1. CrCo4Ga3 (P4/mmm), at 16 GPa: HISS calculated band gap 0.00 eV
2. ReMo₃S₇Se (#156): HSE06+D3(BJ) calculated band gap 0.00 eV